compound & symmetry & system & method & remark & result \\
\hline
DyHg$_2$ & P6/mmm, hexagonal & - & r²SCAN & - & total mag. moment w/o 4f contribution 0.21 μB per formula unit; magnetization excluding 4f moments 0.034 T; percentage spin polarisation at E$_F$ without 4f moments 22 \\
ScAl$_7$N$_8$ & Cm, monoclinic & aluminum on the nitrogen site ($\mathrm{Al_{N}}$), Wyckoff site 4b, x = 0.03, y = 0.26, z = 0.18 & r2SCAN with HSE06 band edges & further charges may be stable & luminescence band width at 300 K for capture of a hole by the defect with charge +2 0.58 eV \\
MgAl$_2$SiN$_4$ & I-42m, tetragonal & absolute temperature 300 K & r²SCAN & - & lattice thermal conductivity 120 W/m-K; isotopically pure κ$_{ph}$ 130 W/m-K; phonon thermal conductivity κ$_{ph}$ in grains of size 100 nm 50 W/m-K; phonon thermal diffusivity D$_{ph}$ 52 mm²/s; isochoric volumetric heat capacity 2.37 MJ/(m³ K); heat-capacity-weighted anharmonic linewidth-to-frequency ratio in percent 0.23 \\
CsAgPuS$_3$ & Cmcm, orthorhombic & - & r2SCAN+rVV10 & - & Cs 5p PDOS per atom integrated over occupied states 6.0; band center ε_5p − E$_{VBM}$ of occupied Cs states -8.13 eV; Ag 4d PDOS per atom integrated over occupied states 9.7; band center ε_4d − E$_{VBM}$ of occupied Ag states -3.98 eV; Pu 6d PDOS per atom integrated over occupied states 2.4; Pu 5f PDOS per atom integrated over occupied states 5.1 \\
Sc5Ni2RhIn2 & P4/mbm & - & r²SCAN & - & absorption cross section per unit volume of a small sphere in water from 400 to 700 nm 16 μm²/μm³; absorption cross section per unit volume of a small sphere in water from 700 to 1350 nm 5.5 μm²/μm³ \\
Cmce CoGe2(110) on P-4m2 InGaP2(100) [zincblende (110)] & - & - & r2SCAN+rVV10 & - & shortest distance across the interface 2.18 angstrom \\
CsRbCeF6 & P-31c & - & r2SCAN shifted to the HSE06 gap & - & refractive index n (λ → ∞) 1.43; optical permittivity ε$_{opt}$ 2.05; real part of the complex refractive index at 589 nm 1.44; long-wavelength birefringence 0.025; birefringence at 589 nm 0.026; Abbe value 52 \\
Zr$_3$GeO$_8$ & I-42m, tetragonal & - & an optimally tuned hybrid with spin-orbit coupling & - & calculated energy band gap 6.25 eV \\
Rb$_2$CdCl$_2$F$_2$ & I4/mmm, tetragonal & - & r2SCAN+rVV10 & - & lattice vibrational free energy at 50 K 26 meV per atom; lattice vibrational free energy at 100 K 21 meV per atom; lattice vibrational free energy at 200 K -2 meV per atom; lattice vibrational free energy at 298 K -36 meV per atom; lattice vibrational free energy at 600 K -185 meV per atom; lattice vibrational free energy at 1000 K -441 meV per atom \\
Sr$_3$Re$_2$O$_9$ & R-3m, rhombohedral & - & r²SCAN & - & calculated energy band gap 0.00 eV \\
bismuth arsenate (BiAsO$_4$) & P2$_1$/c, monoclinic & molybdenum substitutional on arsenic ($\mathrm{Mo_{As}}$), Δμ at the growth limit of lowest defect ΔH$_f$ & r2SCAN with HSE06 band edges & - & formation energy ΔE$_f$ with the Fermi level at the center of the bandgap -0.15 eV \\
CaMg$_2$WN$_4$ & Pmn2$_1$, orthorhombic & n-type carriers & HSE06+SOC & - & maximum S²σ/τ at 300 K for abs(S) ≥ 100 μV/K 5.6 ×10¹⁰ W/(m K² s) \\